DFT results

1. ordered Zr0.75Hf0.25N in Cmmm: PBEsol electrical resistivity at 300 K 13 μΩ-cm